DFT results

RuZn₃ [P6₃/mmc] was studied in r²SCAN, where its phonon-limited basal-plane resistivity at 300 K equals 36.38 μΩ·cm, its 300 K lattice-scattering resistivity along c equals 14.76 μΩ·cm, its electron-phonon coupling constant λ equals 0.523 and its electron mean free path at 300 K equals 6.647 nm. Within r²SCAN, SnSc₂C [R-3m] is found to have a phonon-limited basal-plane resistivity at 300 K of 22.69 μΩ·cm, a 300 K lattice-scattering resistivity along c of 109.9 μΩ·cm, an electron-phonon coupling constant λ of 0.408 and an electron mean free path at 300 K of 6.175 nm. Within GGA-PBEsol, CuTaGeSi [P4/nmm] (on the lattice of HfCuGeSi) is found to have a phonon-limited basal-plane resistivity at 300 K of 43.56 μΩ·cm, a 300 K lattice-scattering resistivity along c of 111.5 μΩ·cm, an electron-phonon coupling constant λ of 0.233 and an electron mean free path at 300 K of 8.070 nm. Within r²SCAN, GaSc₂ [I4/mmm] is found to have a phonon-limited basal-plane resistivity at 300 K of 40.12 μΩ·cm, a 300 K lattice-scattering resistivity along c of 73.50 μΩ·cm, an electron-phonon coupling constant λ of 0.436 and an electron mean free path at 300 K of 3.529 nm. ZrTiZnGa [I-4m2] was studied in r²SCAN, where its phonon-limited basal-plane resistivity at 300 K equals 32.04 μΩ·cm, its 300 K lattice-scattering resistivity along c equals 84.12 μΩ·cm, its electron-phonon coupling constant λ equals 0.413 and its electron mean free path at 300 K equals 3.705 nm. In₂NAs [R3m] was studied in r²SCAN (remark: doubtful), where its phonon-limited basal-plane resistivity at 300 K equals 61.97 μΩ·cm, its 300 K lattice-scattering resistivity along c equals 121.1 μΩ·cm, its electron-phonon coupling constant λ equals 0.253 and its electron mean free path at 300 K equals 10.24 nm. Zr₄GeSi [I422] was studied in r²SCAN, where its phonon-limited basal-plane resistivity at 300 K equals 33.12 μΩ·cm, its 300 K lattice-scattering resistivity along c equals 12.61 μΩ·cm, its electron-phonon coupling constant λ equals 0.244 and its electron mean free path at 300 K equals 9.235 nm. Within r²SCAN, MoVTi₆C₄ [R3m] is found to have a phonon-limited basal-plane resistivity at 300 K of 62.68 μΩ·cm, a 300 K lattice-scattering resistivity along c of 77.47 μΩ·cm, an electron-phonon coupling constant λ of 0.555 and an electron mean free path at 300 K of 2.548 nm.